Calculated properties

GGA-PBEsol predicts that Ba2Cu2Cd2S5 (space group C2/m, #12) has a volume of 22.1 Å³/atom.

HSE12s predicts that TiAuNiAl (space group F-43m, #216) has a density of states within about 0.2 eV of the Fermi level of 0.406 states/eV per atom and a mean Fermi velocity of 5.409 10⁵ m/s.

r²SCAN gives SrLaNi8B2 (space group P6/mmm, #191) a volume of 12.8 Å³/atom.

r²SCAN gives K2SrTa2O7 (space group I4/mmm) an energy above hull of 0.0 meV/atom, a cohesive energy of 6.28 eV/atom, a density of 6.16 g/cm³ and a formation energy with spin-orbit coupling of -3.004 eV/atom.